r²SCAN gives Fe<sub>2</sub>Hf<sub>3</sub>Mn<sub>7</sub> (space group R-3m) a N(E<sub>F</sub>) of 0.70 per eV per atom.

r2SCAN+rVV10 predicts that P<sub>3</sub>PtTe<sub>4</sub>Y<sub>8</sub> (space group R-3m) has a N(E<sub>F</sub>) of 0.47 per eV per atom.